First-principles data

MnCoRh6 in P4/mmm by r²SCAN => Mn 3d orbital occupancy per atom 5.5, mean energy of the filled manganese 3d states measured from the Fermi level -2.95 eV, Co 3d orbital occupancy per atom 7.5, mean energy of the filled cobalt 3d states measured from the Fermi level -2.90 eV, Rh 4d orbital occupancy per atom 8.2, mean energy of the filled rhodium 4d states measured from the Fermi level -2.94 eV
SrMgIn4Pd2 intermetallic in Immm, no. 71 by SG4 => ΔHf -0.51 eV/atom
LiAl3 intermetallic in I4/mmm, no. 139, (114) surface by r²SCAN => specific surface energy 0.86 J/m²
thallium iron fluoride (TlFeF6) in R-3, no. 148 by derived from the RPA on the spins' coupling (on r²SCAN+U's orbitals) (remark: too small to rank the orders) => EFM − E_AFM for the lowest antiparallel configuration (RPA) 5 meV per magnetic atom